Calculated properties

LiMg₂Hg [Fm-3m] by r2SCAN+D3(BJ) => unit-cell volume 298.6 Å³, number of atoms in the cell 16, volume per atom 18.66 Å³
Ba₂Sr₂In₃ [R-3m] by DFT-r2SCAN => unit-cell volume (hexagonal axes, Z = 3) 857.2 Å³, volume per atom 40.82 Å³
GaAl₂B₂Sb₅ [R3m] by PET-OMat-S (machine-learned potential) => unit-cell volume (hexagonal axes) 757.9 Å³, number of atoms in the cell 30, volume per atom 25.26 Å³
TaMo₅N₉ [Cm] by DFT-r2SCAN => unit-cell volume (60 atoms) 667.8 Å³, volume per atom 11.13 Å³
Tb₃₂ZnPo₃₁ [Pm-3m] by r2SCAN+rVV10 => unit-cell volume (64 atoms) 2001 Å³
TaTi₂SiC₄ [P3m1] by DFT-r2SCAN => unit-cell volume (8 atoms) 101.5 Å³
Ge₉Si [R3m] by MACE-MPA-0 (machine-learned potential) => unit-cell volume (hexagonal axes) 690.9 Å³, number of formula units Z 3
GeSb₂Se₄ [R3m] by rev-vdW-DF2 => unit-cell volume (hexagonal axes) 545.9 Å³, number of atoms in the cell 21
BiIn₃₁Se₃₂S₁₆ [Cm] by HSEsol => unit-cell volume (Z = 2) 5258 Å³
BaIrGa [P4/nmm] by DFT-r2SCAN => unit-cell volume 148.9 Å³, number of atoms in the cell 6
PtS₂ (platinum(IV) sulfide) [P6₃mc] by r2SCAN+D3(BJ) => unit-cell volume 114.9 Å³, number of atoms in the cell 6, volume per atom 19.15 Å³
Nb₄Al [Fmmm] by PET-OMAD-S (machine-learned potential) => unit-cell volume 343.4 Å³, number of formula units Z 4
Sr₃Co₄Ge₄ [I-43m] by DFT-r2SCAN => unit-cell volume 421.3 Å³, number of formula units Z 2
orthorhombic Ba2SiO4 [Pnma] by r2SCAN+rVV10 => unit-cell volume 441.3 Å³, number of formula units Z 4
antiperovskite La₃AlC by OFR2 => unit-cell volume 137.9 Å³, number of formula units Z 1
CdI2-type hafnium diselenide by PBE+D3(BJ) => unit-cell volume (3 atoms) 72.67 Å³
Zr₄VNi₄P₄ [I4/m] by DFT-r2SCAN => unit-cell volume (26 atoms) 368.4 Å³, volume per atom 14.17 Å³
SrCaMg₂ [C2/m] by DFT-r2SCAN => unit-cell volume 273.2 Å³, number of formula units Z 2
CsTaO₃ (caesium tantalate) [P4/nmm] by DFT-r2SCAN => unit-cell volume 187.9 Å³, number of atoms in the cell 10
SrAgO₂ [P4/mmm] by mBEEF => unit-cell volume (4 atoms) 60.77 Å³
Cs₄Li₃F₇ [C2/c] by DFT-r2SCAN => unit-cell volume (112 atoms) 2219 Å³, volume per atom 19.81 Å³
Sc₃Te₄ [I-43d] by DFT (LDA) => unit-cell volume 670.8 Å³, number of formula units Z 4
WVO₄ [Cmmm] by DFT-PBE => unit-cell volume (Z = 2) 129.9 Å³
YCd₂SbO₆ [R3] by DFT-r2SCAN => unit-cell volume (hexagonal axes) 395.1 Å³, number of formula units Z 3